Simulation summary

1. Pt3Rh2 (I4/mmm): DFT-r2SCAN DOS(EF) (with SOC) 1.38 per eV per atom, SOC-corrected cohesive energy 5.22 eV per atom
2. TiH2Te2 (C2/m): r²SCAN+rVV10 DOS(EF) (with SOC) 0.28 per eV per atom
3. PtFe2Ge (P4/mmm): DFT-r2SCAN DOS(EF) (with SOC) 0.57 per eV per atom
4. In12PtLa4 (Im-3m): DFT-r2SCAN DOS(EF) (with SOC) 0.23 per eV per atom
5. TaPd2Ag (P4/mmm): DFT-r2SCAN DOS(EF) (with SOC) 0.54 per eV per atom
6. Bi2Pd4Ba (I4/mcm): DFT-r2SCAN DOS(EF) (with SOC) 0.56 per eV per atom
7. Sn4Mg2Sr3 (C2/m): DFT-r2SCAN DOS(EF) (with SOC) 0.22 per eV per atom
8. PdGeTe (P2_13): DFT-r2SCAN DOS(EF) (with SOC) 0.22 per eV per atom
9. AuNb3Ta2 (P4/mmm): DFT-r2SCAN DOS(EF) (with SOC) 0.94 per eV per atom
10. IrY10Sb5 (Pmc2_1): r²SCAN+rVV10 DOS(EF) (with SOC) 0.63 per eV per atom
11. Zr2PbO2 (I4/mmm): DFT-r2SCAN DOS(EF) (with SOC) 0.49 per eV per atom
12. MgZr2TaN4 (P2/m): DFT-r2SCAN DOS(EF) (with SOC) 0.26 per eV per atom, SOC-corrected cohesive energy 6.53 eV per atom